Sr2BiTaO6 (space group #225) by MS0 => volume of the unit cell 618.6 Å³, number of formula units Z 4
BaPdRuGe2 (space group #119) by r2SCAN => volume of the unit cell 217.4 Å³, number of formula units Z 2
SrPd2As2 (space group #139) by PET-OMAD-S (machine-learned potential) => volume of the unit cell (10 atoms) 194.7 Å³
Be2SeS (space group #115) by rSCAN => volume of the unit cell 63.11 Å³, number of formula units Z 1
Ba2Os3IrB3C (space group #25) by r2SCAN => volume of the unit cell 179.1 Å³, number of atoms in the cell 10
MnHf3Se7 (space group C2/m) by r2SCAN+rVV10 => volume of the unit cell (Z = 4) 1065 Å³
NaBi7Sc8(BO3)16 (space group #148) by r2SCANh => volume of the unit cell (hexagonal axes, Z = 3) 2688 Å³
Li2NiPb (space group #216) by r2SCAN => volume of the unit cell 244.2 Å³, number of formula units Z 4, volume per atom 15.26 Å³
KGaCr2O8 (space group #12) by r2SCAN => volume of the unit cell 354.7 Å³, number of atoms in the cell 24
HfNb3C2N2 (space group #156) by MACE-MPA-0 (machine-learned potential) => volume of the unit cell 92.50 Å³, number of formula units Z 1, volume per atom 11.56 Å³
molybdenum monocarbide (space group #194) by optB88-vdW => volume of the unit cell (Z = 2) 41.58 Å³
LaCdAsSe (space group #59) by r2SCAN+rVV10 => volume of the unit cell 214.8 Å³, number of atoms in the cell 8
LuNiP (space group #187) by r2SCAN => volume of the unit cell (3 atoms) 47.85 Å³
Sr3CdO4 (space group #221) by HSE03 => volume of the unit cell (Z = 1) 129.7 Å³, volume per atom 16.22 Å³
YB (space group Cmcm) by r2SCAN => volume of the unit cell 293.1 Å³, number of atoms in the cell 16
LiTl2TiBr6 (space group #12) by r2SCAN+U+rVV10 => volume of the unit cell (Z = 2) 562.2 Å³
Na2AgAuTe2 (space group Pmmn) by PET-OMat-S (machine-learned potential) => volume of the unit cell (12 atoms) 331.2 Å³, volume per atom 27.60 Å³
InGe3Te4 (space group #166) by r2SCAN => volume of the unit cell (hexagonal axes) 657.8 Å³, number of formula units Z 3
Na3Y3PuSe8 (space group R-3m) by r2SCAN+rVV10 => volume of the unit cell (hexagonal axes) 1206 Å³, number of formula units Z 3
Sn2PtS2Se4 (space group P3m1) by rVV10 => volume of the unit cell (9 atoms) 215.9 Å³
Mg4Ag3Ga (space group #123) by r2SCAN => volume of the unit cell (8 atoms) 145.1 Å³
LaSc2AlN4 (space group #63) by r2SCAN+rVV10 => volume of the unit cell 403.2 Å³, number of atoms in the cell 32
K3Sb4As3 (space group #147) by PBE => volume of the unit cell (20 atoms) 861.6 Å³
CaNiC2 (space group #76) by PBE => volume of the unit cell 203.4 Å³, number of formula units Z 4, volume per atom 12.71 Å³
PbSi3Ge4 (space group #6) by PBEsol => volume of the unit cell (8 atoms) 187.8 Å³
PtAu2InBi (space group P3m1) by r2SCAN => volume of the unit cell (10 atoms) 246.2 Å³
Ga2Al3N5 (space group #44) by CHGNet 0.3.0 (machine-learned potential) => volume of the unit cell 221.2 Å³, number of formula units Z 2
nickel tantalate (space group #136) by PBE => volume of the unit cell (Z = 2) 208.3 Å³
Li2BeSn (space group #216) by HSE06 => volume of the unit cell 233.7 Å³, number of atoms in the cell 16
Ni2Sn3 (space group #194) by LDA => volume of the unit cell 178.7 Å³, number of formula units Z 2, volume per atom 17.87 Å³
VRe2 (space group #227) by BLYP (remark: doubtful) => volume of the unit cell 395.9 Å³, number of atoms in the cell 24
In17AlMo3O36 (space group #1) by HSE06 => volume of the unit cell (Z = 1) 690.8 Å³, volume per atom 12.12 Å³